At the r2SCAN+rVV10 level, Ta4CrTe4 (Pbam, #55) shows a net magnetization of 0.00 μB per atom.
At the r2SCAN+U level, NpSrNaCl6 (P-31c, #163) shows a net magnetization of 0.44 μB per atom.
According to MS-PBEl, the (1 0 0) face of NiCo4 (C2/m, #12) (3.5 Å film) has a net magnetization of 1.69 μB per atom.
At the r2SCAN+U level, FeCuErSrO5 (P4mm, #99) (remark: 4f moments left out) shows a net magnetization of 0.00 μB per atom.
According to DFT-PBEsol, Pd2PtCo (I-4m2, #119) has a net magnetization of 0.72 μB per atom.
According to MS1, Co4Ni4N (I4/mmm) (+2.4% uniaxial strain along [001]) has a net magnetization of 1.01 μB per atom.
At the DFT-HSE06 level, pyrite-type RuS2 (Pa-3) shows a net magnetization of 0.00 μB per atom.
At the DFT-r2SCAN level, Ti6PdBi2 (P-62m) shows a net magnetization of 0.00 μB per atom.
At the DFT-PBEsol level, TaCo2 (Fd-3m) (at 3 GPa) shows a net magnetization of 0.18 μB per atom.
At the DFT-HSE06 level, LiMgAsO4 (Pnma) shows a net magnetization of 0.00 μB per atom.
At the DFT-HSE06 level, high-temperature tetragonal niobium oxyphosphate shows a net magnetization of 0.00 μB per atom.
At the DFT-PBEsol level, CoMoB (Pnma, #62) shows a net magnetization of 0.00 μB per atom.